- VNi9Zn2 (space group No. 123): r²SCAN average Bader volume of V 8.9 Å3, average Bader volume of Ni 11.3 Å3, average Bader volume of Zn 10.5 Å3
- Cs2AgIrF6 (space group No. 225): r2SCAN shifted to the HSE06 gap long-wavelength refractive index 1.68, high-frequency dielectric constant 2.81, refractive index at 589 nm 1.70, Abbe value 45, direct absorption onset at α = 1 μm⁻¹ 5.38 eV, calculated optical absorption onset relative to Eg 1.80 eV
- CuAl2-type Ta2Ni(001) surface, spin polarisation off: r²SCAN surface energy 2.95 J/m^2
- AcBi3S6 (space group No. 11), lead-on-bismuth substitution, Wyck. 2e, frac. coords 0.06 0.25 0.16, defect's lowest-energy growth limit: r2SCAN+rVV10 with HSE06 band edges formation energy (EF = Eg/2) 0.31 eV
- Zr2TaSiC4 (space group No. 156), (11-20)-plane biaxial strain: +3%, cell clamped out of plane: MACE-MPA-0 (machine-learned potential) energy difference ΔE with respect to the unstrained lattice 28.13 meV atom⁻¹, mean in-plane stress σ∥ (positive = tensile) 9.710 GPa
- Th3Al2 (space group P4/mbm): r²SCAN E_f -0.25 eV/atom
- B1 ZrN: r²SCAN spectral reflectance R(λ) at 450 nm 82 %, spectral reflectance R(λ) at 550 nm 93 %, spectral reflectance R(λ) at 633 nm 95 %, spectral reflectance R(λ) at 650 nm 96 %
- K3Sr2TaO6 (space group No. 12): r2SCAN+SOC spin-orbit-induced spin splitting in the valence band 0.00 meV, k-linear spin-splitting coefficient of the valence band 0.00 eV Å, spin splitting of the conduction band 0.00 meV, conduction-band spin-splitting constant α 0.00 eV Å
- Fe4Ru8GaSi3 (space group R-3m): r²SCAN ρλ figure of merit along the worst transport axis 15.8 ×10⁻¹⁶ Ω m², spin polarization of the current 67 %
- Ca6GeO8 (space group No. 225): r²SCAN lowest zone-center optical phonon frequency (negative if imaginary) 137.7 1/cm, isotropic average of the lattice thermal conductivity tensor at 300 K 9.848 W/(m K), mean phonon thermal conductivity κph at 300 K, excluding phonon-isotope scattering 9.960 W/(m K)
- NiTa2S6 (space group No. 12), nanosheet, 1L nanosheet: r2SCAN+D3(BJ) energy of cleavage 0.42 J/m^2
- BaRh3B2 (space group P6/mmm): r²SCAN barium 5d density of states at the Fermi energy per eV per barium atom 0.18, rhodium 4d density of states at the Fermi energy per eV per rhodium atom 0.29, boron 2p density of states at the Fermi energy per eV per boron atom 0.23